Computed values

compound & space group & method & result \\
\hline
orthorhombic potassium tetrachloroplumbate(II) & Pbam & r²SCAN+rVV10 & volume of the conventional unit cell (14 atoms) 427.3 Å³ \\
tetragonal ScInAlN$_{3}$ & I4mm & DFT-PBE & volume of the conventional unit cell (Z = 2) 134.1 Å³ \\
orthorhombic Cd$_{3}$Ni$_{2}$Mn$_{3}$O$_{8}$ & C222 & r²SCAN+U & volume of the conventional unit cell 363.5 Å³; number of formula units Z 2 \\
L12-ordered Au$_{3}$Ag & - & optB88-vdW & volume of the conventional unit cell 71.33 Å³; number of atoms in the cell 4 \\